DFT results

With r2SCAN+rVV10, we obtain for Fd-3m Bi2Ir2O7 (100) on a Pm-3m Po (100) substrate a work of separation of 0.98 J/m², a shortest distance across of 2.18 Å and a contact potential of -0.26 eV.
With r2SCAN+rVV10, we obtain for MnWSiS6 (No. 156) a density of 4.65 g/cm³, an energy above competing phases of 46 meV/atom and a cohesive energy of 4.68 eV/atom.
With r²SCAN, we obtain for Y3BiO7 (No. 2) an electron mass (at 28° from b) of 0.72 m_e, an electron mass (at 19° from a) of 0.87 m_e and an electron mass (at 35° from the normal to the ab plane) of 1.1 m_e.
Calculations on Be2Ag4SiGeTe8 (No. 38) with MS1 yield a volume of 28.1 Å³ per atom.
With r2SCAN+rVV10, we obtain for P63cm YInO3 (11-20) on an I-42d CdGeAs2 (100) substrate a work of separation of 0.88 J/m², a shortest distance across of 1.80 Å and an interface dipole of -0.39 eV.
In experiments on MnSiO3 (clinopyroxene P21/c), the bulk modulus is 102 GPa. With r2SCAN+U, we obtain for rhodonite (MnSiO3) (No. 2) a bulk modulus of 102 GPa.
Calculations on NaSr3NbO6 (R-3c) with r²SCAN yield a static dielectric constant of 18.0.
Calculations on CuCo3S8 (No. 148) with r²SCAN yield a mean Bader charge (Cu) of 0.66 e, a mean Bader charge (Co) of 0.75 e and a mean Bader charge (S) of -0.36 e.
Calculations on MgMn5O9F (No. 1) with r2SCAN+U yield a field gradient Vzz (Mg) of -1.20 ×10²¹ V/m², a field gradient's asymmetry (Mg) of 0.51, a quadrupole coupling size (Mg) of 5.79 MHz, a highest NQR line (Mg) of 1.66 MHz, a field gradient Vzz (F) of 5.19 ×10²¹ V/m² and a field gradient's asymmetry (F) of 0.53.
With r2SCAN+rVV10, we obtain for CeTeCl (No. 129) an energy above hull of 0.0 meV/atom, a cohesive energy of 4.94 eV/atom and a density of 6.07 g/cm³.
With PET-OMat-S (machine-learned potential), we obtain for Ta5Cr4Mo (No. 123) a formation energy of -0.05 eV per atom.
Calculations on a (010) slab of güggenite (MgCu2O3) (14.0 Å film) with PBEsol yield a mean distance to the nearest neighbour of 1.958 Å, a distance between the film's outermost nuclei of 12.15 Å and a shortest distance between two atoms of 1.895 Å.
Calculations on Zr4C3O (Cmmm) with r²SCAN yield a superconducting gap of 0.096 meV, a London penetration depth of 48 nm, a coherence length of 1100 nm, a Sommerfeld coefficient with phonon enhancement of 5.9 mJ/(K² mol of formula units), a states of both spins at Fermi level of 0.22 per eV per atom and a plasma energy of 4.9 eV.
With r²SCAN, we obtain for Ni2TiIn (No. 225) a permittivity at 633 nm (ε1) of 5.8 and a permittivity at 633 nm (ε2) of 22.
Calculations on Rb2NaFeOF5 (No. 107) with r2SCAN+U yield a net magnetic moment of 0.00 μB per atom.
Calculations on Ag3MgF6 (No. 14) with r²SCAN yield a shear modulus of 16.8 GPa, a Young's modulus of 46.8 GPa, a Poisson ratio of 0.39, a density of 5.75 g/cm³, a hydrostatic bulk modulus of 71.7 GPa and a universal anisotropy index of 1.4.